DFT results

At the DFT (r2SCAN) level, NaGeO(AsO4) in C2/c shows a C$_V$,m at 50 K of 16.8 J/(mol K), a C$_V$,m at 100 K of 56.8 J/(mol K), a C$_V$,m at 200 K of 113.6 J/(mol K), a C$_V$,m at 298 K of 144.8 J/(mol K), a C$_V$,m at 600 K of 180.8 J/(mol K) and a C$_V$,m at 1000 K of 192.0 J/(mol K).